Simulation summary

- Y₂Pt₄ZnAl₃ (space group P4̄m2, #115): r²SCAN mean Bader basin volume (Y) 15.4 Å³, mean Bader basin volume (Pt) 29.0 Å³, mean Bader basin volume (Zn) 13.8 Å³, mean Bader basin volume (Al) 7.0 Å³
- HfMo₂(111)/TiAl(001): r2SCAN+rVV10 work of separation 5.31 J/m², shortest distance across 2.59 Å, contact potential 0.15 eV
- ordered Rb₀.₅Na₀.₅GaCl₄ (space group R3̄, #148): r2SCAN+rVV10 volume 26.6 Å³ per atom
- Ca₄Mg₃FeSi₈O₂₄ (space group P1, #1): r2SCAN+U mean Bader basin volume (Ca) 11.6 Å³, mean Bader basin volume (Mg) 4.6 Å³, mean Bader basin volume (Fe) 9.2 Å³, mean Bader basin volume (Si) 2.8 Å³, mean Bader basin volume (O) 14.6 Å³
- Mg2Cd3Se5 (space group I-4m2), Co on Mg's site, in the growth that favours it most: r2SCAN+rVV10 with HSE06 band edges formation energy with Fermi level at valence band top (charge +3) 0.98 eV, formation energy with Fermi level at valence band top (charge +2) 0.28 eV, formation energy with Fermi level at valence band top (charge +1) 0.05 eV, formation energy with Fermi level at valence band top (charge 0) 0.18 eV, formation energy with Fermi level at valence band top (charge -1) 2.68 eV
- Rb₂PbCdCl₆ (space group Fm3̄m, #225): r2SCAN+rVV10 electron density of states mass 0.88 m_e, effective density of conduction states at 300 K 2.1e+19 per cm³, distance to the next conduction band 2.21 eV, hole mass 0.61 m_e, hole density of states mass 1.7 m_e, effective density of valence states at 300 K 5.7e+19 per cm³
- Ta3Ti3WIr5 (space group Cmmm), 2 + 2 superlattice: r²SCAN density of states within about 0.4 eV of the Fermi level 0.675 states/eV per atom
- LaIr₂SnP (space group P4/nmm, #129): r²SCAN plasma frequency 3.56 eV, rms Fermi velocity 5.35 ×10⁵ m/s, resistivity times mean free path 21.9 ×10⁻¹⁶ Ω m², lowest plasma frequency 2.41 eV, highest plasma frequency 4.01 eV, resistivity times mean free path along best axis 17.5 ×10⁻¹⁶ Ω m²
- HfMnNiZn2Ge4 (space group Cmcm): r²SCAN largest atomic moment 2.73 μB, magnetisation 0.00 T, size of the spin polarisation at Fermi level 0.00 %, lead of parallel spins over the best other order -7 meV per magnetic atom
- La2Ag3Au4 (space group Fmmm): r²SCAN permittivity at 633 nm (ε1) -6.8, permittivity at 633 nm (ε2) 13
- Sr4O(SeO3)Se2 (space group Pm), Sr vacancy, site 2c at 0.75 0.28 0.5: r2SCAN with HSE06 band edges (remark: further charges may be stable) zero phonon line (electron capture at charge 0) 1.81 eV, relaxation energy (electron capture at charge 0) 1.61 eV, mean phonon energy (electron capture at charge 0) 39 meV, lower bound on the Huang Rhys factor (electron capture at charge 0) 41.7, classical barrier to nonradiative capture (electron capture at charge 0) 0.01 eV
- CdInAsS (space group R3m, #160): HSE volume 27.1 Å³ per atom
- Bi₄SnTe₇ (space group P3̄m1, #164): phonons at Γ and the response to a field (r2SCAN+rVV10) static permittivity, as AMSET was given it 104.3, polar phonon's effective energy 16 meV
- Na₂Sr₃ThS₆ (space group C2/m, #12): r2SCAN+rVV10 quadrupole coupling size (Th) 239 MHz, highest NQR line (Th) 67.5 MHz
- CuC₆N₂H₄SCl (space group Ima2, #46): r2SCAN+rVV10 field gradient Vzz (Cl) -6.06 ×10²¹ V/m², field gradient's asymmetry (Cl) 0.81, quadrupole coupling size (Cl) 12.0 MHz, highest NQR line (Cl) 6.62 MHz
- Rb₅SiAs₃ (space group Pnma, #62): r2SCAN+rVV10 mean electron mass 1.00 electron masses